| crystal | space group | lab value | theory | result |
|---|---|---|---|---|
| LiTlSrCl4 | P21/m | - | r2SCAN+rVV10 shifted to the HSE06 gap | long-wavelength refractive index 1.80; electronic dielectric constant 3.25; refractive index at a wavelength of 589 nm 1.84; optical anisotropy Δn in the long-wavelength limit 0.046; 589 nm birefringence 0.048; Abbe number (νd) 33 |
| RbCdP | P63/mmc | - | r2SCAN+rVV10 shifted to the HSE06 gap | long-wavelength refractive index 2.78; electronic dielectric constant 7.74; refractive index at a wavelength of 589 nm 2.88; optical anisotropy Δn in the long-wavelength limit 0.836; 589 nm birefringence 0.726; direct absorption edge (α = 1 μm⁻¹) 1.03 eV |
| CaSn2Br6 | C2/m | - | r2SCAN+rVV10 shifted to the HSE06 gap | long-wavelength refractive index 2.21; electronic dielectric constant 4.88; refractive index at a wavelength of 589 nm 2.33; optical anisotropy Δn in the long-wavelength limit 0.092; 589 nm birefringence 0.107; Abbe number (νd) 13 |
| CaI₂·6H₂O | #150 | - | r2SCAN+rVV10 shifted to the HSE06 gap | long-wavelength refractive index 1.70; electronic dielectric constant 2.90; refractive index at a wavelength of 589 nm 1.73; optical anisotropy Δn in the long-wavelength limit 0.054; 589 nm birefringence 0.055; Abbe number (νd) 33 |
| K₃PmHo₂Se₆ | #12 | - | r2SCAN+rVV10 shifted to the HSE06 gap | long-wavelength refractive index 2.28; electronic dielectric constant 5.21; refractive index at a wavelength of 589 nm 2.43; optical anisotropy Δn in the long-wavelength limit 0.129; 589 nm birefringence 0.178; Abbe number (νd) 11 |
| RhI₃ | #148 | - | r2SCAN shifted to the HSE06 gap with spin–orbit coupling | long-wavelength refractive index 2.90; electronic dielectric constant 8.42; refractive index at a wavelength of 589 nm 3.96; optical anisotropy Δn in the long-wavelength limit 0.200; 589 nm birefringence 0.402; direct absorption edge (α = 1 μm⁻¹) 1.97 eV |
| NaLiInF₅ | #15 | - | r2SCAN shifted to the HSE06 gap | long-wavelength refractive index 1.39; electronic dielectric constant 1.94; refractive index at a wavelength of 589 nm 1.40; optical anisotropy Δn in the long-wavelength limit 0.012; 589 nm birefringence 0.012; Abbe number (νd) 83 |
| SrZn2MnF8 | I-4 | - | r2SCAN+U shifted to the HSE06 gap | long-wavelength refractive index 1.50; electronic dielectric constant 2.27; refractive index at a wavelength of 589 nm 1.51; optical anisotropy Δn in the long-wavelength limit 0.008; 589 nm birefringence 0.008; Abbe number (νd) 79 |
| Bi₂ScCrO₆ | #14 | - | r2SCAN+U shifted to the HSE06 gap | long-wavelength refractive index 2.45; electronic dielectric constant 6.01; refractive index at a wavelength of 589 nm 2.55; optical anisotropy Δn in the long-wavelength limit 0.035; 589 nm birefringence 0.038; Abbe number (νd) 19 |
| NaSrNb₂O₆F | #119 | - | r2SCAN shifted to the HSE06 gap | long-wavelength refractive index 1.89; electronic dielectric constant 3.59; refractive index at a wavelength of 589 nm 1.94; optical anisotropy Δn in the long-wavelength limit 0.023; 589 nm birefringence 0.041; Abbe number (νd) 27 |
| GeSeS | Pmm2 | - | r2SCAN+rVV10 shifted to the HSE06 gap | long-wavelength refractive index 2.54; electronic dielectric constant 6.44; refractive index at a wavelength of 589 nm 2.69; optical anisotropy Δn in the long-wavelength limit 0.134; 589 nm birefringence 0.418; direct absorption edge (α = 1 μm⁻¹) 1.83 eV |
| SrYCuTe₃ | #62 | - | r2SCAN+rVV10 shifted to the HSE06 gap | long-wavelength refractive index 2.84; electronic dielectric constant 8.08; refractive index at a wavelength of 589 nm 3.27; optical anisotropy Δn in the long-wavelength limit 0.063; 589 nm birefringence 0.042; direct absorption edge (α = 1 μm⁻¹) 1.86 eV |
| Li4Pu3SbS8 | R-3m | - | r2SCAN shifted to the HSE06 gap | long-wavelength refractive index 2.54; electronic dielectric constant 6.45; refractive index at a wavelength of 589 nm 2.78; optical anisotropy Δn in the long-wavelength limit 0.250; 589 nm birefringence 0.370; direct absorption edge (α = 1 μm⁻¹) 2.39 eV |
| ZnMn₃O₇ | #148 | - | r2SCAN+U shifted to the HSE06 gap | long-wavelength refractive index 2.36; electronic dielectric constant 5.55; refractive index at a wavelength of 589 nm 2.48; optical anisotropy Δn in the long-wavelength limit 0.319; 589 nm birefringence 0.369; Abbe number (νd) 14 |
| K₂Cu(SeO₄)₂·6H₂O | #14 | size of the birefringence = 0.0248 (monoclinic Tutton's salt, single crystal, at 589 nm) | r2SCAN shifted to the HSE06 gap | long-wavelength refractive index 1.50; electronic dielectric constant 2.26; refractive index at a wavelength of 589 nm 1.51; optical anisotropy Δn in the long-wavelength limit 0.012; 589 nm birefringence 0.013; Abbe number (νd) 82 |
| Ca(OH)Br | #12 | - | r2SCAN+rVV10 shifted to the HSE06 gap | long-wavelength refractive index 1.74; electronic dielectric constant 3.03; refractive index at a wavelength of 589 nm 1.77; optical anisotropy Δn in the long-wavelength limit 0.018; 589 nm birefringence 0.020; Abbe number (νd) 41 |
| ErWO4Br | P-1 | - | r2SCAN shifted to the HSE06 gap | long-wavelength refractive index 1.96; electronic dielectric constant 3.84; refractive index at a wavelength of 589 nm 2.00; optical anisotropy Δn in the long-wavelength limit 0.098; 589 nm birefringence 0.107; Abbe number (νd) 31 |
| C₄H₁₂CuN₂O₆ | #15 | - | r2SCAN+rVV10 shifted to the HSE06 gap | long-wavelength refractive index 1.60; electronic dielectric constant 2.56; refractive index at a wavelength of 589 nm 1.62; optical anisotropy Δn in the long-wavelength limit 0.112; 589 nm birefringence 0.117; Abbe number (νd) 55 |
| AlHS | #58 | - | r2SCAN+rVV10 shifted to the HSE06 gap | long-wavelength refractive index 2.03; electronic dielectric constant 4.13; refractive index at a wavelength of 589 nm 2.09; optical anisotropy Δn in the long-wavelength limit 0.067; 589 nm birefringence 0.071; Abbe number (νd) 27 |
| Ba₃SiSe₅ | #62 | - | r2SCAN+rVV10 shifted to the HSE06 gap | long-wavelength refractive index 2.35; electronic dielectric constant 5.52; refractive index at a wavelength of 589 nm 2.48; optical anisotropy Δn in the long-wavelength limit 0.034; 589 nm birefringence 0.047; Abbe number (νd) 14 |
| Pb₂Cu₂Cl₇ | #12 | - | r2SCAN+rVV10 shifted to the HSE06 gap | long-wavelength refractive index 2.40; electronic dielectric constant 5.77; optical anisotropy Δn in the long-wavelength limit 0.940; 589 nm birefringence 1.962; direct absorption edge (α = 1 μm⁻¹) 1.11 eV |
| Rb₃TmY₂Se₆ | #12 | - | r2SCAN+rVV10 shifted to the HSE06 gap | long-wavelength refractive index 2.25; electronic dielectric constant 5.06; refractive index at a wavelength of 589 nm 2.38; optical anisotropy Δn in the long-wavelength limit 0.095; 589 nm birefringence 0.130; Abbe number (νd) 12 |
| C₁₆H₉N₃O₂S₂ | #4 | - | r2SCAN+rVV10 shifted to the HSE06 gap | long-wavelength refractive index 2.05; electronic dielectric constant 4.20; refractive index at a wavelength of 589 nm 2.40; optical anisotropy Δn in the long-wavelength limit 0.731; 589 nm birefringence 1.386; direct absorption edge (α = 1 μm⁻¹) 2.22 eV |
| C₁₁H₁₂ClNO₄S | #2 | - | r2SCAN+rVV10 shifted to the HSE06 gap | long-wavelength refractive index 1.81; electronic dielectric constant 3.28; refractive index at a wavelength of 589 nm 1.88; optical anisotropy Δn in the long-wavelength limit 0.431; 589 nm birefringence 0.535; Abbe number (νd) 15 |
| CdCoP₂O₇ | #1 | - | r2SCAN+U shifted to the HSE06 gap | long-wavelength refractive index 1.72; electronic dielectric constant 2.97; refractive index at a wavelength of 589 nm 1.74; optical anisotropy Δn in the long-wavelength limit 0.029; 589 nm birefringence 0.031; Abbe number (νd) 61 |
| Cs₄PaU₃O₁₂ | #229 | - | r2SCAN+U shifted to the HSE06 gap | long-wavelength refractive index 2.09; electronic dielectric constant 4.35; refractive index at a wavelength of 589 nm 2.14; Abbe number (νd) 28; direct absorption edge (α = 1 μm⁻¹) 4.72 eV; theoretical optical absorption onset relative to Eg 0.93 eV |
| BaAgZnF₇ | #14 | - | r2SCAN shifted to the HSE06 gap | long-wavelength refractive index 1.78; electronic dielectric constant 3.18; refractive index at a wavelength of 589 nm 1.90; optical anisotropy Δn in the long-wavelength limit 0.050; 589 nm birefringence 0.081; direct absorption edge (α = 1 μm⁻¹) 2.74 eV |
| Rb₂YIO₆ | #166 | - | r2SCAN shifted to the HSE06 gap | long-wavelength refractive index 1.77; electronic dielectric constant 3.14; refractive index at a wavelength of 589 nm 1.80; optical anisotropy Δn in the long-wavelength limit 0.034; 589 nm birefringence 0.037; Abbe number (νd) 44 |
| AuBr₂ | #2 | - | r2SCAN+rVV10 shifted to the HSE06 gap | long-wavelength refractive index 3.09; electronic dielectric constant 9.54; optical anisotropy Δn in the long-wavelength limit 1.608; 589 nm birefringence 1.738; direct absorption edge (α = 1 μm⁻¹) 1.46 eV |
| RbCdRhCl6 | P312 | - | r2SCAN+rVV10 shifted to the HSE06 gap | long-wavelength refractive index 1.80; electronic dielectric constant 3.25; refractive index at a wavelength of 589 nm 1.85; optical anisotropy Δn in the long-wavelength limit 0.034; 589 nm birefringence 0.041; Abbe number (νd) 24 |
| Ag2BeCl4 | I-42m | - | r2SCAN+rVV10 shifted to the HSE06 gap | long-wavelength refractive index 1.89; electronic dielectric constant 3.58; refractive index at a wavelength of 589 nm 1.93; optical anisotropy Δn in the long-wavelength limit 0.049; 589 nm birefringence 0.055; Abbe number (νd) 36 |
| MgTiF₅ | #15 | - | r2SCAN+U shifted to the HSE06 gap | long-wavelength refractive index 1.47; electronic dielectric constant 2.15; refractive index at a wavelength of 589 nm 1.48; optical anisotropy Δn in the long-wavelength limit 0.048; 589 nm birefringence 0.050; Abbe number (νd) 67 |